Computed values

r2SCAN+rVV10 predicts that CsHgRhCl6 (P312) has a distance to the next valence band of 0.00 eV.
r2SCAN+rVV10 predicts that Rb2B2S5 (Pnma) has a distance to the next valence band of 0.00 eV.
DFT (r2SCAN) gives KCN (Cc) a distance to the next valence band of 0.00 eV.
r2SCAN+rVV10 predicts that PdAl2Cl8 (P21/c) has a distance to the next valence band of 0.00 eV.
DFT (r2SCAN) gives YAG (Y3Al5O12) (Ia-3d) a distance to the next valence band of 0.00 eV.
r2SCAN+rVV10 gives inverse perovskite Ba3SiO a distance to the next valence band of 0.00 eV.
r2SCAN+rVV10 gives triclinic C3H5NS2 (P-1) a distance to the next valence band of 0.12 eV.
DFT (r2SCAN) gives monoclinic CaCd2ZnO4 (P2/m) a distance to the next valence band of 0.07 eV.
r2SCAN+rVV10 gives zinc-blende InSb (F-43m) a distance to the next valence band of 0.00 eV.
r2SCAN+rVV10 predicts that trigonal NaCaInBr6 (P-31c) has a distance to the next valence band of 0.00 eV.
DFT (r2SCAN) gives tetragonal Lu2PoO2 (I4/mmm) a distance to the next valence band of 2.04 eV.
r2SCAN+rVV10 predicts that monoclinic K3YBi2Se6 (C2/m) has a distance to the next valence band of 0.19 eV.
r2SCAN+rVV10 gives triclinic BaAu2SiSe3S (P1) a distance to the next valence band of 1.08 eV.
r2SCAN+rVV10 gives tetragonal RbTlS2 (I4/mcm) a distance to the next valence band of 0.00 eV.
DFT (r2SCAN) gives monoclinic BaSeO3 (P21/m) a distance to the next valence band of 0.00 eV.
r2SCAN+rVV10 gives monoclinic Cs2TlInI4 (P2/m) a distance to the next valence band of 0.53 eV.
DFT (r2SCAN) gives CsNa(BF4)2 (R-3) a distance to the next valence band of 0.00 eV.
r2SCAN+rVV10 gives Rb3Ho2BiS6 (C2/m) a distance to the next valence band of 0.28 eV.
r2SCAN+rVV10 predicts that KSrHgSb (F-43m) has a distance to the next valence band of 0.53 eV.
r2SCAN+rVV10 predicts that triclinic HgC12N6H8Br2 (P-1) has a distance to the next valence band of 0.33 eV.
r2SCAN+rVV10 predicts that orthorhombic Na3Ba2SrAs2P (Amm2) has a distance to the next valence band of 0.19 eV.
r2SCAN+rVV10 predicts that monoclinic Ba6Bi3Sb (P21/c) has a distance to the next valence band of 0.00 eV.
r2SCAN+rVV10 gives alpha-Bi5O7I a distance to the next valence band of 0.02 eV.
DFT (r2SCAN) gives KTlSeO3 (P-3m1) a distance to the next valence band of 0.02 eV.
DFT (r2SCAN) gives monoclinic Ca2Ti6O11N2 (Cm) a distance to the next valence band of 0.35 eV.
DFT (r2SCAN) predicts that Cs2PdF6 (Fm-3m) has a distance to the next valence band of 0.00 eV.
r2SCAN+rVV10 gives C11H15Cl2NO6 (P-1) a distance to the next valence band of 0.05 eV.
DFT (r2SCAN) gives tetragonal Rb3Ta(O2)4 (I-42m) a distance to the next valence band of 0.06 eV.
r2SCAN+rVV10 gives monoclinic C7H9CuIN (C2/c) a distance to the next valence band of 0.12 eV.
r2SCAN+rVV10 gives rhombohedral TlLaIn2Cl6 (R3) a distance to the next valence band of 0.25 eV.
r2SCAN+rVV10 gives KGaCl3 (P21/c) a distance to the next valence band of 0.00 eV.
DFT (r2SCAN) predicts that orthorhombic ZrSnO4 (Cmmm) has a distance to the next valence band of 0.58 eV.